{"formula": "Cl1 Cu1 La1 O7 Ta2", "sg": "P4/mmm, tetragonal", "xc": "r2SCAN", "unit-cell volume [Å³]": 176.4, "number of atoms in the cell": 12, "volume per atom [Å³]": 14.70}
{"formula": "SbS2", "sg": "C2/c", "xc": "PBEsol", "unit cell volume (Z = 8) [Å³]": 555.9}
{"formula": "Cd2B", "sg": "P-3m1", "xc": "SevenNet-0 (machine-learned potential)", "remark": "doubtful: it relaxed to a cell whose proportions differ from the given one's by over 8%", "volume of the unit cell (Z = 2) [Å³]": 102.5, "volume per atom [Å³]": 17.08}
{"formula": "Mg1 O5 Zn4", "sg": "R3m, rhombohedral", "xc": "PET-OMAD-S (machine-learned potential)", "cell volume (hexagonal axes) [Å³]": 354.7, "number of formula units Z": 3}
{"formula": "C3 Hf2 Hg2 Zr2", "sg": "R-3m, rhombohedral", "xc": "r2SCAN", "cell volume (hexagonal axes, Z = 3) [Å³]": 431.7}
{"formula": "Bi1 K2 Nb1 O6", "sg": "Fm-3m, cubic", "xc": "PBE", "unit cell volume [Å³]": 575.3, "number of formula units Z": 4, "volume per atom [Å³]": 14.38}
{"formula": "Mo2IrNiCu2Al2", "sg": "P-4m2", "xc": "r2SCAN", "conventional cell volume (8 atoms) [Å³]": 107.6}
{"formula": "schafarzikite-type MgSb2O4", "xc": "r²SCAN+rVV10", "unit cell volume [Å³]": 422.5, "number of formula units Z": 4}
{"formula": "Hf1 N4 Nb2 Ta1", "sg": "P2/m, monoclinic", "xc": "LDA", "conventional cell volume (Z = 1) [Å³]": 84.12}
{"formula": "Ba6 Pd1 Sr2", "sg": "Fm-3m, cubic", "xc": "SevenNet-l3i5 (machine-learned potential)", "unit cell volume (36 atoms) [Å³]": 2164}
{"formula": "Cl2 Rb1 Tl1", "sg": "R-3m, rhombohedral", "xc": "r²SCAN+rVV10", "unit cell volume (hexagonal axes, Z = 3) [Å³]": 403.6}
{"formula": "As1 Ga3 In1 N3", "sg": "R3m, rhombohedral", "xc": "GFN1-xTB (tight binding)", "remark": "doubtful: it relaxed to a cell whose proportions differ from the given one's by over 8%", "unit cell volume (hexagonal axes) [Å³]": 366.6, "number of formula units Z": 3, "volume per atom [Å³]": 15.28}
{"formula": "Ag3 Ga2 In1 O6", "sg": "C2/m, monoclinic", "xc": "PBEsol", "conventional cell volume [Å³]": 305.9, "number of formula units Z": 2}
{"formula": "Al1 N3 Sc2", "sg": "Immm, orthorhombic", "xc": "LDA", "conventional cell volume [Å³]": 121.0, "number of atoms in the cell": 12}
{"formula": "Au5 Zn7", "sg": "C2/m, monoclinic", "xc": "r2SCAN", "unit cell volume [Å³]": 397.0, "number of formula units Z": 2}
{"formula": "Al1 O5 Pm1 Sr2", "sg": "P4mm, tetragonal", "xc": "r2SCAN", "unit cell volume (9 atoms) [Å³]": 121.0}
{"formula": "Ca1 Ni2 Si2", "sg": "I4/mmm, tetragonal", "xc": "PET-OMAD-S (machine-learned potential)", "volume of the unit cell [Å³]": 148.9, "number of atoms in the cell": 10}
{"formula": "cadmium metatitanate (CdTiO3)", "sg": "R3c, rhombohedral", "xc": "PBEsol", "cell volume (hexagonal axes, Z = 6) [Å³]": 336.2}
{"formula": "C2 S1 Ti5", "sg": "Cmcm, orthorhombic", "xc": "r2SCAN", "volume of the unit cell (32 atoms) [Å³]": 416.6}
{"formula": "gorceixite (BaAl3(HPO4)(PO4)(OH)6)", "sg": "Cm, monoclinic", "xc": "r²SCAN+rVV10", "cell volume V [Å³]": 494.1, "number of atoms in the cell": 54}
{"formula": "Au1 In1 Sb1", "sg": "P3m1, trigonal", "xc": "PBEsol", "volume of the conventional unit cell (3 atoms) [Å³]": 72.54}
{"formula": "Co1 Ni4 Rh4", "sg": "I4/mmm, tetragonal", "xc": "PBEsol", "unit cell volume [Å³]": 212.6, "number of formula units Z": 2}
{"formula": "Ba3 P4", "sg": "Fdd2, orthorhombic", "xc": "PBE", "volume of the conventional unit cell (Z = 8) [Å³]": 1705, "volume per atom [Å³]": 30.45}
{"formula": "F6 Mo1 Sb1", "sg": "R-3, rhombohedral", "xc": "PBEsol0", "remark": "doubtful: it relaxed to a cell whose proportions differ from the given one's by over 8%", "unit cell volume (hexagonal axes) [Å³]": 418.1, "number of atoms in the cell": 24}
{"formula": "Ag1 Cd1 Pt1 Zn1", "sg": "P4mm, tetragonal", "xc": "HSE06", "remark": "doubtful: it relaxed to a cell whose proportions differ from the given one's by over 8%", "unit cell volume [Å³]": 68.20, "number of atoms in the cell": 4}
{"formula": "Hg2 Mg2 S1 Te3", "sg": "Pmm2, orthorhombic", "xc": "r2SCAN", "cell volume V [Å³]": 254.1, "number of atoms in the cell": 8, "volume per atom [Å³]": 31.77}
{"formula": "As4 Ni1 Te8 Zr8", "sg": "R-3m, rhombohedral", "xc": "r2SCAN", "cell volume V (hexagonal axes) [Å³]": 1569, "number of formula units Z": 3}
{"formula": "SrHfO3", "sg": "Ima2", "xc": "r2SCAN", "unit cell volume [Å³]": 298.3, "number of atoms in the cell": 20}
{"formula": "Ca16 La7 O48 Sb8 Zn1", "sg": "P1, triclinic", "xc": "r2SCAN", "volume of the conventional unit cell (80 atoms) [Å³]": 1110}
{"formula": "TaVO4", "sg": "P21/c", "xc": "LAK", "cell volume V (Z = 2) [Å³]": 136.5, "volume per atom [Å³]": 11.38}
{"formula": "Mg3 Se1 Te2", "sg": "Immm, orthorhombic", "xc": "LAK", "conventional cell volume (Z = 2) [Å³]": 299.7}
{"formula": "C5 Ta1 W4", "sg": "P-6m2, hexagonal", "xc": "PBEsol", "unit cell volume [Å³]": 105.0, "number of atoms in the cell": 10}